Computed values

Calculations on Cd5TeS4 (I-4, No. 82) with HSE06 hybrid DFT yield a conventional cell volume (20 atoms) of 543.4 Å³. Calculations on Ca3N2 (P63/mmc) with PET-OMat-S+D3(BJ) (machine-learned potential) yield a unit cell volume of 187.2 Å³ and a number of atoms in the cell of 10. Calculations on Al3InP4 (P-43m, No. 215) with PET-OMAD-S (machine-learned potential) yield a unit cell volume (8 atoms) of 172.6 Å³. With rVV10+SOC, we obtain for Mg2Hg2STe3 (Pmm2, No. 25) a conventional cell volume of 260.4 Å³ and a number of formula units Z of 1. Calculations on TiBiTe2 (P-6m2) with rSCAN yield a volume of the conventional unit cell of 119.3 Å³ and a number of formula units Z of 1. With GGA-PBEsol, we obtain for Na3NbS4 (I-43m, No. 217) a conventional cell volume (16 atoms) of 353.7 Å³. Calculations on cadmium diphosphide (Pa-3, No. 205) with PET-MAD-S 1.6 (machine-learned potential) yield a unit cell volume (Z = 4) of 257.9 Å³. Calculations on fluorite-type silicon dioxide (Fm-3m, No. 225) with GGA-PBEsol yield a cell volume (12 atoms) of 94.01 Å³. Calculations on Na8SO3 (Pm-3m, No. 221) with PET-OMAD-S (machine-learned potential) yield a unit cell volume (Z = 1) of 195.9 Å³ and a volume per atom of 16.32 Å³. With r2SCAN+SOC, we obtain for SrSnF6 (R-3, No. 148) a unit cell volume (hexagonal axes) of 316.2 Å³, a number of atoms in the cell of 24 and a volume per atom of 13.17 Å³. Calculations on bismuth fluoride (Cmcm, No. 63) with GGA-PBEsol yield a unit cell volume of 216.3 Å³, a number of formula units Z of 4 and a volume per atom of 13.52 Å³. Calculations on C29H32N4O4 (I-4, No. 82) with r2SCAN+rVV10 yield a unit-cell volume (Z = 2) of 1276 Å³ and a volume per atom of 9.250 Å³. Calculations on Ba3Ga3NbSi2O14 (P321) with GGA-PBEsol yield a cell volume (Z = 1) of 324.3 Å³ and a volume per atom of 14.10 Å³. With GGA-PBEsol, we obtain for Sr3Lu4O9 (R32, No. 155) a unit cell volume (hexagonal axes) of 723.9 Å³ and a number of atoms in the cell of 48. Calculations on ThBr3Cl (C2/m, No. 12) with r2SCAN+rVV10 yield a unit cell volume of 634.0 Å³ and a number of atoms in the cell of 20. Calculations on GaSbI (P-3m1, No. 164) with rev-vdW-DF2 yield a unit cell volume of 187.0 Å³ and a number of atoms in the cell of 6. With HSE06 hybrid DFT, we obtain for Na2PbZn2S4 (C2/m, No. 12) a unit cell volume (Z = 2) of 429.7 Å³. Calculations on C4H3N3 (Pc) with r2SCAN+D3(BJ) yield a volume of the unit cell (20 atoms) of 207.4 Å³ and a volume per atom of 10.37 Å³. With PET-OMAD-S (machine-learned potential), we obtain for GaAlP2 (Cm, No. 8) a unit cell volume (24 atoms) of 487.0 Å³ and a volume per atom of 20.29 Å³. With r2SCAN meta-GGA, we obtain for Ca3TaO6 (C2/m, No. 12) a unit-cell volume (20 atoms) of 274.0 Å³. With PET-OMAD-S (machine-learned potential), we obtain for In2AlSb3 (P3m1) a cell volume V of 195.9 Å³ and a number of atoms in the cell of 6. Calculations on BaPd2Cd (Pmmn) with HSE06 hybrid DFT yield a unit cell volume of 207.3 Å³, a number of formula units Z of 2 and a volume per atom of 25.91 Å³. Calculations on PdCu5Ag3 (Imm2, No. 44) with r2SCAN meta-GGA yield a unit-cell volume (Z = 2) of 250.0 Å³ and a volume per atom of 13.89 Å³. Calculations on TaVN2 (P-6, No. 174) with PET-OMat-S (machine-learned potential) yield a conventional cell volume (Z = 3) of 126.2 Å³ and a volume per atom of 10.52 Å³.